r²SCAN + SOC run on Cu2ZnSnSe3S (space group Cm, monoclinic), holes (remark: The undoped crystal's own electrons and holes change the coefficient by 10 μV/K or more up to 10¹⁹ per cm³ at 300 K, up to 10²⁰ at 600 K and up to 10²⁰ at 900 K, and the second set's often at heavier doping and lower temperature too. Those values, of which some even have their sign reversed, hang on the gap, and on giving electrons and holes the same relaxation time. r2SCAN usually makes a gap too narrow. HSE06 gives these bands a gap of 0.68 eV) finished: S at carrier concentration 1e+18 cm⁻³ and T = 900 K = -57 uV/K, S at carrier concentration 1e+19 cm⁻³ and T = 900 K = -19 uV/K, S at carrier concentration 1e+20 cm⁻³ and T = 900 K = 217 uV/K, S at carrier concentration 1e+21 cm⁻³ and T = 900 K = 157 uV/K
DFT-r2SCAN run on Ba2Sc2O5 (space group Pnma) finished: me* along a = 0.68 m_e, b-axis electron effective mass = 0.73 m_e, electron effective mass along [001] = 0.84 m_e
DFT-HSE06 run on SrSnO2 (space group Pmmn, orthorhombic) finished: calculated smallest direct gap = 1.89 eV, calculated E_gap with SO coupling = 1.79 eV, calculated direct gap Eg,dir with spin-orbit coupling included = 1.89 eV
r²SCAN+U run on GdTiSiO5 (space group P-1, triclinic) finished: calculated smallest direct gap = 1.93 eV
r²SCAN+rVV10+SOC run on HfSnPtS6 (space group P312, trigonal), 2D form, N = 2 layers finished: cleavage energy Ecl = 0.27 J/m^2
DFT-r2SCAN run on Bi2IrO6 (space group Pc), neutral O vacancy, site 2a at 0.15 0.01 0.81, O-rich finished: unrelaxed E_form = 2.39 eV, change in net magnetisation = 0.0 Bohr magnetons
r²SCAN+rVV10 with HSE06 band edges run on Cd3BeSe4 (space group P-43m, cubic), beryllium monovacancy finished: spectral width of the emission at T = 300 K (e⁻ capture, initial q = -1) = 0.41 eV
r²SCAN+rVV10 run on CaZn2Te3 (space group Cc, monoclinic) finished: max. principal κL (300 K, BTE, r2SCAN) = 0.90 W/(m·K)
r²SCAN+rVV10 run on Mo(S1−xTex)2 (x = 0.0605) (space group R3m, rhombohedral), random solid solution finished: mean nearest-neighbour Mo–S distance = 2.41 angstrom, mean nearest-neighbour Mo–Te distance = 2.70 angstrom
DFT-r2SCAN run on LaCuSn (space group P63/mmc, hexagonal), neutral lanthanum monovacancy, La-rich finished: unrelaxed E_form = 4.17 eV, change in net magnetisation = 0.0 Bohr magnetons
r²SCAN+rVV10 run on CaF2-type NiSi2(111) deposited on cubic TiW(111) [bcc (111)] finished: work of separation = 4.33 J/m^2, shortest distance across the interface = 2.35 angstrom, contact potential difference Φ(NiSi2) − Φ(TiW) = 1.32 eV
DFT-r2SCAN run on Ba2CaSbO6 (space group R-3, rhombohedral) finished: O-site Vzz = 3.75 ×10²¹ V/m², O-site field-gradient asymmetry parameter = 0.01, magnitude of CQ(O) = 2.32 MHz, highest-frequency O NQR line = 0.696 MHz
DFT-PBEsol run on BaSrLa2Ti4O12 (space group I4/mmm, tetragonal) finished: volume per atom = 12.1 Å3/atom
SevenNet-0 (machine-learned potential) run on AgHg2GaS2Se2 (space group Cm, monoclinic) finished: volume per atom = 27.0 Å3/atom
rMS-RPBEl run on Hf2MoVN2 (space group Pm, monoclinic) finished: N(E) within ~0.2 eV of EF = 0.560 states/eV per atom
DFT-HSE06 run on Ca2Pt3PdAl4 (space group P-4m2), neutral Ca-on-Al antisite (site 3 of 3), 30-atom cell, from the pure elements (remark: doubtful: it includes the strain energy of another functional's geometry) finished: E_f = 1.76 eV
r²SCAN+rVV10 run on Al6PAs5 (space group P-4m2, tetragonal) finished: electron effective mass = 0.31 m_e
SCAN run on C11b Cr2Al, beryllium incorporated on the aluminum sublattice, Be doping level: 20% finished: N(E) within ~0.4 eV of EF = 0.682 states/eV per atom
r²SCAN + SOC run on 2H-SnS2 finished: Seebeck coefficient S (undoped, DOS scattering, 900 K) = -894 uV/K
r²SCAN+U+rVV10 shifted to the HSE06 gap run on C3H9Cl3MnN2O2 (space group Pca21) finished: direct absorption edge (α = 1 μm⁻¹) = 5.29 eV, calculated absorption edge offset above Eg = 0.06 eV, direct absorption edge (α = 10 μm⁻¹) = 6.28 eV, α at 589 nm (direct transitions only) = 0.00 per μm, limiting efficiency of a 0.5-micrometre-thick solar cell based on the direct absorption spectrum = 0.0 %
DFT-HSE06 run on ordered Zr0.5Hf0.5Ru (space group P4/mmm, tetragonal) finished: volume per atom = 17.0 Å3/atom
DFT-r2SCAN run on SrSb2O6 (space group P63/mcm, hexagonal) finished: root-mean-square displacement of Sr along one axis at 0 K = 0.041 angstrom, root-mean-square displacement of Sb along one axis at 0 K = 0.031 angstrom, root-mean-square displacement of O along one axis at 0 K = 0.055 angstrom
r²SCAN with HSE06 band edges run on RbNbO3 (space group P4mm, tetragonal), hydrogen at an interstitial site, under the most favorable growth conditions for the defect finished: defect formation energy with EF halfway between the VBM and CBM = 0.01 eV
r²SCAN+U run on Cr2P4O13 (space group P21/c, monoclinic), 300 K finished: lattice contribution to the thermal conductivity parallel to a = 2.5 W/(m·K), b-direction phonon thermal conductivity kph = 3.3 W/(m·K), κL,c = 2.6 W/(m·K)